First-principles data

At the DFT (r2SCAN) level, Pd2PtSn (space group P4/mmm) (remark: metallic, and in good metals electrons carry most of the heat) shows a Pugh's ratio B/G of 2.80, a longitudinal elastic wave velocity (vl) of 4.48 km/s, a shear-wave speed cs of 2.20 km/s, a mean sound velocity vm of 2.47 km/s, a T_Debye of 292 K and a lower limit of lattice thermal conductivity of 0.77 W m⁻¹ K⁻¹.